DFT results

NbWS5 in P21
functional: r2SCAN+rVV10
heat of formation: -0.90 eV/atom